Computed values

| Compound | Space group | experiment | Theory | Result |
|---|---|---|---|---|
| monoclinic Mg6Ga5 | C2/m, #12 | - | r2SCAN | energy above hull 124 meV/atom; cohesive energy 2.27 eV/atom; states at Fermi level 0.34 per eV per atom; unenhanced Sommerfeld coefficient 8.9 mJ/(mol K²); density 3.71 g/cm³ |
| tetragonal ScTi4In5 | P4/mmm, #123 | - | PBEsol+DMFT | electronic heat capacity coefficient γ 30.66 mJ/(mol K²) |
| orthorhombic Nb2RhAu2 | Immm, #71 | - | r2SCAN | energy above hull 24 meV/atom; cohesive energy 5.29 eV/atom; states at Fermi level 0.62 per eV per atom; unenhanced Sommerfeld coefficient 7.30 mJ/(mol K²); density 13.66 g/cm³; formation energy with spin-orbit coupling -0.283 eV/atom |
| tetragonal Zn3Sb2 | P-42_1m, #113 | Zn3Sb2 (orthorhombic): density 6.33 g/cm³; Zn3Sb2 (phase not stated): formation enthalpy -30.5 kJ/mol (298 K) | r2SCAN | energy above hull 10 meV/atom; cohesive energy 1.95 eV/atom; states at Fermi level 0.05 per eV per atom; unenhanced Sommerfeld coefficient 0.55 mJ/(mol K²); density 6.27 g/cm³; formation energy with spin-orbit coupling -0.049 eV/atom |
| tetragonal CaIrPdSn2 | P4/nmm, #129 | - | r2SCAN | energy above hull 23 meV/atom; cohesive energy 4.57 eV/atom; states at Fermi level 0.50 per eV per atom; unenhanced Sommerfeld coefficient 5.85 mJ/(mol K²); density 8.68 g/cm³; formation energy with spin-orbit coupling -0.597 eV/atom |
| triclinic HfZr3O8 | P-1, #2 | - | r2SCAN | vibrational entropy (50 K) 8 J/(mol K); vibrational entropy (100 K) 42 J/(mol K); vibrational entropy (200 K) 128 J/(mol K); vibrational entropy (298 K) 209 J/(mol K); vibrational entropy (600 K) 388 J/(mol K); vibrational entropy (1000 K) 533 J/(mol K) |
| tetragonal Y2CuZn | P4/mmm, #123 | - | r2SCAN | energy above hull 20 meV/atom; cohesive energy 3.70 eV/atom; states at Fermi level 0.62 per eV per atom; unenhanced Sommerfeld coefficient 5.88 mJ/(mol K²); density 5.87 g/cm³ |
| tetragonal Mn2Co2NiIrAl2 | P-4m2, #115 | - | r2SCAN | energy above hull 17 meV/atom; cohesive energy 4.90 eV/atom; states at Fermi level 0.28 per eV per atom; unenhanced Sommerfeld coefficient 5.28 mJ/(mol K²); density 9.02 g/cm³; formation energy with spin-orbit coupling -0.536 eV/atom |